HSE06 gives orthorhombic C10H14N8O5 (space group Pmmn, orthorhombic) a theoretical minimum direct band gap of 6.36 eV and a theoretical band gap including spin-orbit coupling of 6.35 eV.
r2SCAN+rVV10 with HSE06 band edges predicts that a tin-for-antimony substitution in monoclinic CaAgSbTe3 (space group P2_1/m, monoclinic) (in the growth that favours it most) has a ΔH_f (E_F = E_VBM + E_g/2) of -0.05 eV.
r²SCAN gives tetragonal Zr2PdPtCu2In2 (space group P-4m2, tetragonal) a g(E_F) of 0.37 per eV per atom.
HSE06+SOC gives electrons in Ba2GeTe2S2 (space group P21/m) a Seebeck coefficient S at T = 900 K and doping concentration 1e+18 cm⁻³ of -614 μV K⁻¹, a Seebeck coefficient S at T = 900 K and doping concentration 1e+19 cm⁻³ of -417 μV K⁻¹, a Seebeck coefficient S at T = 900 K and doping concentration 1e+20 cm⁻³ of -228 μV K⁻¹ and a Seebeck coefficient S at T = 900 K and doping concentration 1e+21 cm⁻³ of -81 μV K⁻¹.
r²SCAN gives tetragonal RhAsO4 (space group I4_1md, tetragonal) a highest LO frequency of the IR-active modes of 849 cm⁻¹.
LDA predicts that tetragonal Mg-La-Ga compound Mg4LaGa3 (space group P4/mmm, tetragonal) has an average volume per atom of 21.3 A^3/atom.
r2SCAN+U+rVV10 predicts that monoclinic NH4FePO4·H2O (space group Pc, monoclinic) has an energy above hull (E_hull) of 0.0 meV atom⁻¹ and a ρ of 2.63 g/cc. Experiment gives NH4FePO4(H2O) (orthorhombic, Pmn21) a density of 2.57 g/cm³.
r2SCAN shifted to the HSE06 gap predicts that monoclinic Na(H3PO4)(H2PO4) (space group P2_1/c, monoclinic) has a n(589 nm) at 30° from the a axis of 1.46, a RI at 589 nm (29° from the c axis) of 1.50 and an index of refraction along b at a wavelength of 589 nm of 1.51.